Calculated properties

Q: What does N12 give for SrBaLi2As2 (space group P-3m1, #164) (remark: doubtful)?
A: The low-frequency dielectric constant is 33.

Q: What does r2SCAN+U+rVV10 give for CrBaKCl6 (space group P-31c, #163)?
A: The magnetization is 0.13 T.

Task: estimate the r2SCAN result for C6H4MoN6O8Zn2 (space group I-42m, #121) (remark: signs depend on the cell's orientation).
Answer: second-harmonic generation coefficient d14 -0.28 pm/V

Task: estimate the r2SCAN+U result for MnCu6O8 (space group Fm-3m, #225).
Answer: bulk modulus K 150 GPa

Q: What does r2SCAN+rVV10 give for C18H17N3O2 (space group P-1, #2)?
A: The energy above the convex hull is 288 meV per atom, the cohesion energy is 4.98 eV per atom and the crystallographic density D_x is 1.36 g/cm3.

Q: What does r2SCAN+rVV10 give for CsRb2LaBr6 (space group P21/c)?
A: The density-of-states mass of conduction electrons is 34 m₀, the N_c at 300 K is 5.1e+21 cm^-3, the energy separation between the two lowest conduction bands is 0.00 eV, the effective mass of a hole (m*_h) is 10 m₀, the DOS effective mass m*_DOS (holes) is 13 m₀ and the effective valence band density of states (300 K) is 1.2e+21 cm^-3.

Q: What does GW (G0W0 from r2SCAN) give for CoIrF6 (space group R-3)?
A: The quasiparticle weight at the valence band maximum is 0.50 and the CBM quasiparticle weight Z is 0.64.

Q: What does r2SCAN give for ZnAuAgSr (space group R3m, #160)?
A: The plasma frequency is 5.86 eV, the v_F,rms is 8.88 ×10⁵ m/s, the ρλ is 13.6 ×10⁻¹⁶ Ω m², the minimum plasma energy ħω_p is 3.62 eV, the largest principal plasma frequency is 6.71 eV and the ρλ product along the best axis is 10.9 ×10⁻¹⁶ Ω m².

Q: What does PBEsol give for Al3CuPt4 (space group Pmmm, #47)?
A: The density of states within about 0.4 eV of the Fermi energy is 0.279 states/eV per atom.

Q: What does HSE06 give for ZrOTe (space group P4/nmm)?
A: The calculated band gap is 1.3 eV.

Task: estimate the HSE06+SOC result for p-type conduction in TaLa3O7 (space group P-1, #2) (remark: The holes are so heavy that they may hop rather than move in bands, which the calculation assumes).
Answer: S at carrier concentration 1e+18 cm⁻³ and T = 300 K 757 uV/K, S at carrier concentration 1e+19 cm⁻³ and T = 300 K 559 uV/K, S at carrier concentration 1e+20 cm⁻³ and T = 300 K 362 uV/K and S at carrier concentration 1e+21 cm⁻³ and T = 300 K 174 uV/K

Task: estimate the HSE06+BSE result for BaMgAg2V2O8 (space group P-3) (+1.6% uniaxial strain along [0001], other dimensions held).
Answer: binding energy of the lowest Q = 0 exciton 1.012 eV, lowest dipole-allowed exciton energy 3.711 eV and real part of the complex refractive index at 589 nm with excitonic effects 2.165

Q: What does r2SCAN give for ZnPdLu (space group P-62m, #189)?
A: The shear modulus G is 26.5 GPa, the E is 73.2 GPa, the Poisson ratio is 0.38, the crystallographic density D_x is 10.3 g/cm3, the bulk modulus −V(∂P/∂V) is 104 GPa and the universal anisotropic index is 0.57.

Task: estimate the SCAN result for SnPbSe3 (space group Amm2, #38) (remark: doubtful: the cells may differ in a second way, such as a distortion that only some of them made, so their differences needn't come from the stated change).
Answer: density of states within about 0.2 eV of the Fermi energy 0.179 states/eV per atom

Task: estimate the r2SCAN result for SnZn5Pr2 (space group Cmcm, #63).
Answer: absorption cross section per particle volume (C_abs/V) for a small sphere immersed in water, 400 to 700 nm 13 μm²/μm³ and absorption cross section per particle volume (C_abs/V) for a small sphere immersed in water, 700 to 1350 nm 5.4 μm²/μm³

Q: What does r2SCAN and r2SCAN+rVV10 give for CdMgTe2 (space group P-4m2, #115) (remark: signs depend on the cell's orientation)?
A: The ionic part of the EO coefficient r51 is 0.66 pm/V and the ionic part of the EO coefficient r13 is 0.43 pm/V.